{"formula": "Sm2Cu3As3", "sg": "Pnma", "xc": "r2SCAN meta-GGA", "band centre from the Fermi level (filled shells, As 4p) [eV]": -3.47}